{"compound": "orthorhombic Ba6Mg5Zn", "space_group": "Cmmm", "method": "r2SCAN meta-GGA", "field gradient Vzz (Zn) [×10²¹ V/m²]": 0.60, "field gradient's asymmetry (Zn)": 0.45, "quadrupole coupling size (Zn) [MHz]": 1.78, "highest NQR line (Zn) [MHz]": 0.514}
{"compound": "orthorhombic CGd2O5", "space_group": "Ama2", "method": "r2SCAN meta-GGA", "field gradient Vzz (Gd) [×10²¹ V/m²]": -7.00, "field gradient's asymmetry (Gd)": 0.33, "quadrupole coupling size (Gd) [MHz]": 215, "highest NQR line (Gd) [MHz]": 109, "field gradient Vzz (C) [×10²¹ V/m²]": 2.92, "field gradient's asymmetry (C)": 0.17}